Computed values

crystal  symmetry  functional  result
Al<sub>3</sub>MnMg<sub>2</sub>S<sub>8</sub>  No. 166  r2SCAN  Mg-site V<sub>zz</sub> -0.19 ×10²¹ V/m²; asymmetry parameter of the electric field gradient at Mg 0.00; Mg NQCC (absolute value) 0.929 MHz; highest Mg NQR frequency 0.279 MHz; Mn-site V<sub>zz</sub> -0.74 ×10²¹ V/m²; asymmetry parameter of the electric field gradient at Mn 0.00
Ni<sub>9</sub>Mn<sub>2</sub>W  No. 123  r2SCAN  W-site V<sub>zz</sub> 2.13 ×10²¹ V/m²; asymmetry parameter of the electric field gradient at W 0.00; Mn-site V<sub>zz</sub> 0.14 ×10²¹ V/m²; asymmetry parameter of the electric field gradient at Mn 0.00; Mn NQCC (absolute value) 1.10 MHz; highest Mn NQR frequency 0.330 MHz
MoLaBa<sub>2</sub>O<sub>6</sub>  No. 12  r²SCAN+U  Ba-site V<sub>zz</sub> -3.52 ×10²¹ V/m²; asymmetry parameter of the electric field gradient at Ba 0.30; Ba NQCC (absolute value) 20.1 MHz; highest Ba NQR frequency 10.2 MHz; La-site V<sub>zz</sub> -6.96 ×10²¹ V/m²; asymmetry parameter of the electric field gradient at La 0.79
TiIrAl  P63/mmc  r2SCAN  Ti-site V<sub>zz</sub> -0.50 ×10²¹ V/m²; asymmetry parameter of the electric field gradient at Ti 0.00; Ti NQCC (absolute value) 2.98 MHz; highest Ti NQR frequency 0.639 MHz; Al-site V<sub>zz</sub> 2.38 ×10²¹ V/m²; asymmetry parameter of the electric field gradient at Al 0.00
Ce<sub>2</sub>BaRb<sub>3</sub>S<sub>6</sub>  No. 12  r²SCAN+rVV10  Ba-site V<sub>zz</sub> 9.85 ×10²¹ V/m²; asymmetry parameter of the electric field gradient at Ba 0.05; Ba NQCC (absolute value) 56.2 MHz; highest Ba NQR frequency 28.1 MHz
AuSrTeO<sub>6</sub>  No. 5  r2SCAN  Sr-site V<sub>zz</sub> -4.68 ×10²¹ V/m²; asymmetry parameter of the electric field gradient at Sr 0.30; Sr NQCC (absolute value) 34.5 MHz; highest Sr NQR frequency 5.71 MHz; Te-site V<sub>zz</sub> 6.27 ×10²¹ V/m²
NpNaCsI<sub>6</sub>  No. 163  r²SCAN+U  Cs-site V<sub>zz</sub> -3.26 ×10²¹ V/m²; asymmetry parameter of the electric field gradient at Cs 0.00; Cs NQCC (absolute value) 0.270 MHz; highest Cs NQR frequency 0.058 MHz; Na-site V<sub>zz</sub> 0.064 ×10²¹ V/m²; asymmetry parameter of the electric field gradient at Na 0.00
Ba2SnTeS5  Cmc21  r²SCAN+rVV10  Sn-site V<sub>zz</sub> -7.85 ×10²¹ V/m²; asymmetry parameter of the electric field gradient at Sn 0.83; Te-site V<sub>zz</sub> -71.3 ×10²¹ V/m²; asymmetry parameter of the electric field gradient at Te 0.16
GaAu<sub>11</sub>La  No. 12  r2SCAN  La-site V<sub>zz</sub> -2.45 ×10²¹ V/m²; asymmetry parameter of the electric field gradient at La 0.39; La NQCC (absolute value) 12.2 MHz; highest La NQR frequency 2.58 MHz; Ga-site V<sub>zz</sub> -9.29 ×10²¹ V/m²; asymmetry parameter of the electric field gradient at Ga 0.06
VFe3Si4  R3  r2SCAN  V-site V<sub>zz</sub> -1.12 ×10²¹ V/m²; asymmetry parameter of the electric field gradient at V 0.59; V NQCC (absolute value) 1.41 MHz; highest V NQR frequency 0.291 MHz; Fe-site V<sub>zz</sub> -1.42 ×10²¹ V/m²; asymmetry parameter of the electric field gradient at Fe 0.47
SnRbCsSe<sub>3</sub>  No. 12  r²SCAN+rVV10  Cs-site V<sub>zz</sub> 5.69 ×10²¹ V/m²; asymmetry parameter of the electric field gradient at Cs 0.09; Cs NQCC (absolute value) 0.472 MHz; highest Cs NQR frequency 0.101 MHz; Rb-site V<sub>zz</sub> 1.58 ×10²¹ V/m²; asymmetry parameter of the electric field gradient at Rb 0.85
In4Ga3Sn2  C2/c  r2SCAN  Sn-site V<sub>zz</sub> 4.80 ×10²¹ V/m²; asymmetry parameter of the electric field gradient at Sn 0.94
MoSc<sub>8</sub>  No. 139  r2SCAN  Mo-site V<sub>zz</sub> -5.47 ×10²¹ V/m²; asymmetry parameter of the electric field gradient at Mo 0.00; Mo NQCC (absolute value) 2.91 MHz; highest Mo NQR frequency 0.872 MHz
AlGaAg<sub>2</sub>  No. 15  r2SCAN  Ag-site V<sub>zz</sub> -1.49 ×10²¹ V/m²; asymmetry parameter of the electric field gradient at Ag 0.90; Ga-site V<sub>zz</sub> 4.19 ×10²¹ V/m²; asymmetry parameter of the electric field gradient at Ga 0.59; Ga NQCC (absolute value) 17.3 MHz; highest Ga NQR frequency 9.15 MHz
Cu2PdSiS4  I-42m  r2SCAN  Cu-site V<sub>zz</sub> -0.59 ×10²¹ V/m²; asymmetry parameter of the electric field gradient at Cu 0.00; Cu NQCC (absolute value) 3.12 MHz; highest Cu NQR frequency 1.56 MHz; Si-site V<sub>zz</sub> -0.17 ×10²¹ V/m²; asymmetry parameter of the electric field gradient at Si 0.00
BaAuSe<sub>2</sub>O<sub>6</sub>  No. 15  r2SCAN  Ba-site V<sub>zz</sub> -8.39 ×10²¹ V/m²; asymmetry parameter of the electric field gradient at Ba 0.24; Ba NQCC (absolute value) 47.9 MHz; highest Ba NQR frequency 24.2 MHz; Se-site V<sub>zz</sub> -34.8 ×10²¹ V/m²; asymmetry parameter of the electric field gradient at Se 0.14
Na<sub>2</sub>SnO<sub>6</sub>H<sub>6</sub>  No. 148  r²SCAN+rVV10  Na-site V<sub>zz</sub> 0.51 ×10²¹ V/m²; asymmetry parameter of the electric field gradient at Na 0.00; Na NQCC (absolute value) 1.27 MHz; highest Na NQR frequency 0.636 MHz; Sn-site V<sub>zz</sub> -0.75 ×10²¹ V/m²; asymmetry parameter of the electric field gradient at Sn 0.00
BaSrP2O7  Pnma  r2SCAN  Ba-site V<sub>zz</sub> -5.91 ×10²¹ V/m²; asymmetry parameter of the electric field gradient at Ba 0.04; Ba NQCC (absolute value) 33.7 MHz; highest Ba NQR frequency 16.9 MHz; Sr-site V<sub>zz</sub> -4.76 ×10²¹ V/m²; asymmetry parameter of the electric field gradient at Sr 0.05
Cs2Li2HfS4  C2/m  r2SCAN  Cs-site V<sub>zz</sub> -10.4 ×10²¹ V/m²; asymmetry parameter of the electric field gradient at Cs 0.18; Cs NQCC (absolute value) 0.864 MHz; highest Cs NQR frequency 0.185 MHz; Li-site V<sub>zz</sub> -0.06 ×10²¹ V/m²; asymmetry parameter of the electric field gradient at Li 0.54
Ca<sub>2</sub>SrBa<sub>8</sub>  No. 12  r2SCAN  Sr-site V<sub>zz</sub> 0.87 ×10²¹ V/m²; asymmetry parameter of the electric field gradient at Sr 0.31; Sr NQCC (absolute value) 6.42 MHz; highest Sr NQR frequency 1.06 MHz; Ca-site V<sub>zz</sub> 0.52 ×10²¹ V/m²; asymmetry parameter of the electric field gradient at Ca 0.00
InTlLiI<sub>3</sub>  No. 11  r²SCAN+rVV10  In-site V<sub>zz</sub> -3.09 ×10²¹ V/m²; asymmetry parameter of the electric field gradient at In 0.34; In NQCC (absolute value) 57.6 MHz; highest In NQR frequency 9.51 MHz
TlNiInBr6  P312  r²SCAN+U+rVV10  Tl-site V<sub>zz</sub> -5.84 ×10²¹ V/m²; asymmetry parameter of the electric field gradient at Tl 0.00; Ni-site V<sub>zz</sub> 0.25 ×10²¹ V/m²; asymmetry parameter of the electric field gradient at Ni 0.02; Ni NQCC (absolute value) 0.964 MHz; highest Ni NQR frequency 0.482 MHz
InRh<sub>2</sub>Ba<sub>3</sub>  No. 14  r2SCAN  In-site V<sub>zz</sub> 18.8 ×10²¹ V/m²; asymmetry parameter of the electric field gradient at In 0.23; In NQCC (absolute value) 351 MHz; highest In NQR frequency 58.3 MHz
(NH4)2PO2NH2S  P-1  r²SCAN+rVV10  P-site V<sub>zz</sub> 1.48 ×10²¹ V/m²; asymmetry parameter of the electric field gradient at P 0.69; S-site V<sub>zz</sub> 16.2 ×10²¹ V/m²; asymmetry parameter of the electric field gradient at S 0.11; S NQCC (absolute value) 27.1 MHz; highest S NQR frequency 13.6 MHz
Zn<sub>3</sub>MgSr<sub>2</sub>  No. 44  r2SCAN  Mg-site V<sub>zz</sub> 1.77 ×10²¹ V/m²; asymmetry parameter of the electric field gradient at Mg 0.34; Mg NQCC (absolute value) 8.49 MHz; highest Mg NQR frequency 2.49 MHz
C17H15IO2S  P-1  r²SCAN+rVV10  S-site V<sub>zz</sub> -19.6 ×10²¹ V/m²; asymmetry parameter of the electric field gradient at S 0.20; S NQCC (absolute value) 32.9 MHz; highest S NQR frequency 16.6 MHz; I-site V<sub>zz</sub> 107 ×10²¹ V/m²; asymmetry parameter of the electric field gradient at I 0.05
Al<sub>2</sub>EuS<sub>4</sub>  No. 66  r2SCAN  Eu-site V<sub>zz</sub> 7.51 ×10²¹ V/m²; asymmetry parameter of the electric field gradient at Eu 0.40; Eu NQCC (absolute value) 164 MHz; highest Eu NQR frequency 47.8 MHz; Al-site V<sub>zz</sub> -1.31 ×10²¹ V/m²; asymmetry parameter of the electric field gradient at Al 0.27
Pd<sub>7</sub>YTe<sub>2</sub>  No. 139  r2SCAN  Y-site V<sub>zz</sub> 0.81 ×10²¹ V/m²; asymmetry parameter of the electric field gradient at Y 0.00; Te-site V<sub>zz</sub> 5.46 ×10²¹ V/m²; asymmetry parameter of the electric field gradient at Te 0.00
Ba2Au2Ga  C2/m  r2SCAN  Ga-site V<sub>zz</sub> 4.88 ×10²¹ V/m²; asymmetry parameter of the electric field gradient at Ga 0.78; Ga NQCC (absolute value) 20.2 MHz; highest Ga NQR frequency 11.1 MHz
BiCa<sub>2</sub>SbO<sub>6</sub>  No. 146  r2SCAN  Bi-site V<sub>zz</sub> 2.28 ×10²¹ V/m²; asymmetry parameter of the electric field gradient at Bi 0.00; Bi NQCC (absolute value) 23.3 MHz; highest Bi NQR frequency 3.88 MHz; Sb-site V<sub>zz</sub> 2.61 ×10²¹ V/m²; asymmetry parameter of the electric field gradient at Sb 0.00
LaYSbTe  R3m  r²SCAN+rVV10  Sb-site V<sub>zz</sub> 1.38 ×10²¹ V/m²; asymmetry parameter of the electric field gradient at Sb 0.00; Sb NQCC (absolute value) 18.2 MHz; highest Sb NQR frequency 5.45 MHz; Te-site V<sub>zz</sub> -1.99 ×10²¹ V/m²; asymmetry parameter of the electric field gradient at Te 0.00
Ni<sub>2</sub>Fe  No. 12  r2SCAN  Fe-site V<sub>zz</sub> -1.46 ×10²¹ V/m²; asymmetry parameter of the electric field gradient at Fe 0.66